{"compound": "Pt2SbTe", "space_group": "Pmmn", "method": "DFT (r2SCAN)", "magnetic moment [μB per formula unit]": 0.00}
{"compound": "TiFe2Al5", "space_group": "I4/mmm, tetragonal", "method": "DFT (r2SCAN)", "net magnetic moment [μB per formula unit]": 4.41}
{"compound": "CaYCuAs2", "space_group": "P63mc, hexagonal", "method": "DFT (r2SCAN)", "total spin moment per formula unit [μB]": 0.00}
{"compound": "LiMgF3", "space_group": "Cmcm", "method": "DFT (r2SCAN)", "net moment per formula unit [μB]": 0.00}
{"compound": "Ba2HfGeO6", "space_group": "Fm-3m, cubic", "method": "DFT (r2SCAN)", "total spin moment [μB/formula unit]": 0.00}
{"compound": "Fe2PdNi9", "space_group": "P4/mmm, tetragonal", "method": "DFT (PBEsol)", "total spin moment per formula unit [μB]": 11.24}
{"compound": "PtRhNi", "space_group": "P3m1, trigonal", "method": "r²SCAN+rVV10", "remark": "another spin order may be lower", "total magnetic moment [μB/formula unit]": 2.24}
{"compound": "CaO", "method": "r²SCAN0", "net magnetic moment [μB per formula unit]": 0.00}
{"compound": "HfVO4", "space_group": "I41md, tetragonal", "method": "PBE+U", "magnetic moment per formula unit [μB]": 1.00}
{"compound": "Zn2I5Cl", "space_group": "C2, monoclinic", "method": "r²SCANh", "magnetic moment [μB/formula unit]": 0.00}
{"compound": "SrTb2Mg2", "space_group": "I4/mmm, tetragonal", "method": "DFT (PBE)", "remark": "4f moments left out", "total spin moment per formula unit [μB]": 0.00}
{"compound": "HgPtSeS", "space_group": "P21", "method": "r²SCAN+rVV10", "magnetic moment [μB/formula unit]": 0.00}
{"compound": "Cd(IO3)2", "space_group": "Cc", "method": "r²SCAN+rVV10", "total magnetic moment per formula unit [μB]": 0.00}
{"compound": "CaBe2GeSi", "space_group": "I4mm", "method": "DFT (PBE)", "magnetic moment [μB per formula unit]": 0.00}
{"compound": "Cd3MnSe4", "space_group": "P-43m, cubic", "method": "r²SCAN+rVV10", "net moment per formula unit [μB]": 0.00}
{"compound": "CoTiO3F", "space_group": "Cc, monoclinic", "method": "r²SCAN+U", "magnetic moment [μB per formula unit]": 0.00}